DFT results

[HSE06] K₂B₄O₇ (P1̄, triclinic): calculated band gap = 6.54 eV